{"compound": "In2GaAsSb2", "space_group": "#119", "method": "PET-OMat-S (machine-learned potential)", "volume of the unit cell [Å³]": 384.2, "number of formula units Z": 2}
{"compound": "La2Au6Tl", "space_group": "P-3m1", "method": "HSE06 hybrid DFT", "volume of the unit cell [Å³]": 207.8, "number of atoms in the cell": 9, "volume per atom [Å³]": 23.09}
{"compound": "BaZnCdGa2", "space_group": "C2", "method": "DFT (PBEsol)", "volume of the unit cell [Å³]": 227.3, "number of formula units Z": 2, "volume per atom [Å³]": 22.73}
{"compound": "InScO3", "space_group": "#156", "method": "SevenNet-l3i5+D3(BJ) (machine-learned potential)", "volume of the unit cell (Z = 1) [Å³]": 59.58}
{"compound": "NiZrO3", "space_group": "#148", "method": "r²SCAN+U", "volume of the unit cell (hexagonal axes, Z = 6) [Å³]": 343.2}
{"compound": "HZO", "space_group": "#65", "method": "DFT (PBE)", "volume of the unit cell [Å³]": 154.7, "number of atoms in the cell": 12}
{"compound": "HfPtPdAu", "space_group": "#119", "method": "PET-OMAD-S (machine-learned potential)", "volume of the unit cell [Å³]": 130.0, "number of formula units Z": 2}
{"compound": "SrBrCl", "space_group": "#129", "method": "r2SCAN meta-GGA", "volume of the unit cell (6 atoms) [Å³]": 172.0}
{"compound": "K4TeSe", "space_group": "P4/mmm", "method": "r2SCAN meta-GGA", "volume of the unit cell [Å³]": 249.7, "number of atoms in the cell": 6}
{"compound": "MnTh2S5", "space_group": "#15", "method": "r²SCAN+rVV10", "volume of the unit cell (Z = 4) [Å³]": 698.2}
{"compound": "CdZn4S5", "space_group": "#82", "method": "r2SCAN meta-GGA", "volume of the unit cell [Å³]": 412.0, "number of formula units Z": 2}
{"compound": "MoSi4C5", "space_group": "#160", "method": "MACE-MPA-0 (machine-learned potential)", "volume of the unit cell (hexagonal axes, 30 atoms) [Å³]": 327.7}
{"compound": "Mo2RhNi", "space_group": "#47", "method": "BEEF-vdW", "volume of the unit cell [Å³]": 56.60, "number of atoms in the cell": 4, "volume per atom [Å³]": 14.15}
{"compound": "Cr2AlB2", "space_group": "#65", "method": "DFT-LDA", "volume of the unit cell (10 atoms) [Å³]": 90.88}
{"compound": "Zr2CoIr3In2", "space_group": "#21", "method": "HSE06 hybrid DFT", "volume of the unit cell (16 atoms) [Å³]": 264.8}
{"compound": "In2Al2As3P", "space_group": "#42", "method": "DFT (PBE)", "volume of the unit cell (32 atoms) [Å³]": 818.3, "volume per atom [Å³]": 25.57}